We ran r2SCAN+U+rVV10 shifted to the HSE06 gap on Mn(SO4)2·2H2O (P-1) and found that its onset of direct absorption at 1 per μm is 3.11 eV, its calculated onset above band gap is 0.05 eV, its onset of direct absorption at 10 per μm is 3.32 eV, its direct absorption at 589 nm is 0.00 per μm and its efficiency of an ideal solar cell 0.5 μm thick by direct absorption is 3.4 %.
We ran r2SCAN shifted to the HSE06 gap on AgAl11O17 (Cmcm) and found that its onset of direct absorption at 1 per μm is 5.62 eV, its calculated onset above band gap is 0.62 eV, its onset of direct absorption at 10 per μm is 6.72 eV, its direct absorption at 589 nm is 0.00 per μm and its efficiency of an ideal solar cell 0.5 μm thick by direct absorption is 0.0 %.
We ran r2SCAN+U shifted to the HSE06 gap on LiUF5 (I41/a) and found that its onset of direct absorption at 1 per μm is 3.56 eV, its calculated onset above band gap is 0.22 eV, its onset of direct absorption at 10 per μm is 6.89 eV, its direct absorption at 589 nm is 0.00 per μm and its efficiency of an ideal solar cell 0.5 μm thick by direct absorption is 1.1 %.
We ran r2SCAN+rVV10 shifted to the HSE06 gap on C18H28N4O8 (P-1) and found that its onset of direct absorption at 1 per μm is 6.12 eV, its calculated onset above band gap is 0.06 eV, its onset of direct absorption at 10 per μm is 6.14 eV, its direct absorption at 589 nm is 0.00 per μm and its efficiency of an ideal solar cell 0.5 μm thick by direct absorption is 0.0 %.